Simulation summary

r2SCAN predicts that Rb2NaAsO4 (P21/m) has an electron density of states mass of 0.44 m_e, an effective density of conduction states at 300 K of 7.3e+18 per cm³, a distance to the next conduction band of 1.75 eV, a hole mass of 5.1 m_e, a hole density of states mass of 8.3 m_e and an effective density of valence states at 300 K of 6e+20 per cm³.